| compound | symmetry | functional | result |
|---|---|---|---|
| VHf | P-6m2 | MACE-MPA-0 (machine-learned potential) | unit cell volume (2 atoms) 36.09 Å³ |
| PdRbCsH4 | I-4m2 | AM05 | unit cell volume 327.6 Å³; number of atoms in the cell 14; volume per atom 23.40 Å³ |